Within r²SCAN, tetragonal Ga3In5Sr2 [No. 115] is found to have a number of electrons in occupied 4p states per Ga atom of 2.3 and a mean energy of the filled gallium 4p states measured from the Fermi level of -3.19 eV. orthorhombic Ba5B3O9Cl [No. 20] was studied in r²SCAN, where its number of electrons in occupied 5p states per Ba atom equals 5.9, its barium 5p band centre (filled states only, valence band top at zero) equals -10.86 eV, its number of electrons in occupied 2p states per B atom equals 1.1, its boron 2p band centre (filled states only, valence band top at zero) equals -3.81 eV, its number of electrons in occupied 2p states per O atom equals 5.2 and its oxygen 2p band centre (filled states only, valence band top at zero) equals -2.27 eV. KSbOSe [Cc] was studied in r2SCAN+rVV10, where its number of electrons in occupied 3p states per K atom equals 6.0, its potassium 3p band centre (filled states only, valence band top at zero) equals -13.14 eV, its number of electrons in occupied 5s states per Sb atom equals 1.6, its antimony 5s band centre (filled states only, valence band top at zero) equals -7.50 eV, its number of electrons in occupied 5p states per Sb atom equals 1.9 and its antimony 5p band centre (filled states only, valence band top at zero) equals -3.54 eV. tetragonal CuPdRhV [No. 99] was studied in r²SCAN, where its number of electrons in occupied 3d states per V atom equals 3.7, its mean energy of the filled vanadium 3d states measured from the Fermi level equals -2.52 eV, its number of electrons in occupied 4d states per Rh atom equals 8.3, its mean energy of the filled rhodium 4d states measured from the Fermi level equals -3.26 eV, its number of electrons in occupied 4d states per Pd atom equals 9.3 and its mean energy of the filled palladium 4d states measured from the Fermi level equals -3.57 eV. Within r2SCAN+rVV10, monoclinic UCa2K3Se6 [No. 12] is found to have a number of electrons in occupied 3p states per K atom of 6.0, a potassium 3p band centre (filled states only, valence band top at zero) of -13.04 eV, a number of electrons in occupied 6d states per U atom of 2.6, a number of electrons in occupied 5f states per U atom of 2.8, a uranium 5f band centre (filled states only, valence band top at zero) of -0.55 eV and a number of electrons in occupied 4p states per Se atom of 5.0. Within r²SCAN, orthorhombic RhRu5 [No. 38] is found to have a number of electrons in occupied 4d states per Ru atom of 7.1, a mean energy of the filled ruthenium 4d states measured from the Fermi level of -3.30 eV, a number of electrons in occupied 4d states per Rh atom of 8.1 and a mean energy of the filled rhodium 4d states measured from the Fermi level of -3.48 eV. CoAuAl2 [P4/mmm] was studied in r²SCAN, where its number of electrons in occupied 3d states per Co atom equals 8.0, its mean energy of the filled cobalt 3d states measured from the Fermi level equals -2.42 eV, its number of electrons in occupied 5d states per Au atom equals 9.6, its mean energy of the filled gold 5d states measured from the Fermi level equals -6.23 eV, its number of electrons in occupied 3p states per Al atom equals 2.4 and its mean energy of the filled aluminum 3p states measured from the Fermi level equals -4.89 eV. Within r²SCAN, tetragonal Ga8CoZr2 [No. 123] is found to have a number of electrons in occupied 4d states per Zr atom of 3.3, a mean energy of the filled zirconium 4d states measured from the Fermi level of -2.97 eV, a number of electrons in occupied 3d states per Co atom of 8.0, a mean energy of the filled cobalt 3d states measured from the Fermi level of -2.02 eV, a number of electrons in occupied 4s states per Ga atom of 1.0 and a mean energy of the filled gallium 4s states measured from the Fermi level of -7.00 eV.